Simulation summary

Task: estimate the r2SCAN result for LuHfBi (I4/mmm).
Answer: total spin moment 0.00 μB/formula unit

Q: What does r2SCAN give for InCuLa2Se5 (Pnma)?
A: The magnetic moment per formula unit is 0.00 μB.

Task: estimate the r2SCAN result for Li2Na8O5 (R-3m).
Answer: total spin moment 0.00 μB/formula unit

Task: estimate the r2SCAN+rVV10 result for TiCe2Cs2S6 (C2/m).
Answer: magnetic moment 2.00 μB per formula unit

Task: estimate the r2SCAN result for Li2Ge2Te3 (Cm).
Answer: net magnetic moment 0.00 μB per formula unit

Q: What does r2SCAN give for TiScLiO4 (P2/c)?
A: The total magnetic moment is 0.00 μB/formula unit.

Task: estimate the revTPSS result for NiTaB (Pnma).
Answer: magnetic moment per formula unit 0.00 μB

Q: What does r2SCAN give for Zn4NbTi (Pmmm)?
A: The magnetic moment per formula unit is 0.00 μB.

Q: What does r2SCAN+rVV10 give for copper hydroxyfluoride (Cc)?
A: The magnetic moment per formula unit is 0.00 μB.

Q: What does r2SCAN give for AuIrMn2 (P4/nmm)?
A: The magnetic moment per formula unit is 0.00 μB.

Task: estimate the r2SCAN+SOC result for CoV (Pm-3m).
Answer: magnetic moment per formula unit 1.96 μB

Task: estimate the r2SCAN result for Mn3As (I-4).
Answer: magnetic moment per formula unit 0.00 μB

Q: What does r2SCAN give for VPd4Cu3 (Im-3m)?
A: The magnetic moment is 0.00 μB/formula unit.

Q: What does r2SCAN give for zinc-blende cobalt(II) selenide?
A: The magnetic moment per formula unit is 0.00 μB.

Task: estimate the r2SCAN result for In2Pt5Ba (C2/m).
Answer: total spin moment 0.00 μB per formula unit

Task: estimate the r2SCAN+U result for VAlSr2O5 (Ima2).
Answer: total magnetic moment 0.00 μB per formula unit

Q: What does r2SCAN give for Ir5Ru3P4 (P-43m)?
A: The net magnetic moment is 0.00 μB/formula unit.

Task: estimate the PBE result for CoFe (Pm-3m).
Answer: net moment per formula unit 4.43 μB

Task: estimate the HSE06 result for ZnSn2O5 (Cmcm).
Answer: net magnetic moment per formula unit 0.00 μB

Task: estimate the r2SCAN result for In3Co2 (P-3m1) (remark: another spin order may be lower).
Answer: magnetic moment 2.2 μB per formula unit

Q: What does r2SCAN give for SnFe2Ge (P6/mmm)?
A: The net magnetic moment per formula unit is 4.73 μB.

Task: estimate the PBE result for BiIn5Ba5 (P-6m2).
Answer: magnetic moment 0.00 μB/formula unit

Q: What does r2SCAN give for Ti2Sc2O7 (Fd-3m)?
A: The magnetic moment is 0.00 μB/formula unit.

Task: estimate the r2SCAN result for Hf2CuSb3 (P-4m2).
Answer: magnetic moment per formula unit 0.00 μB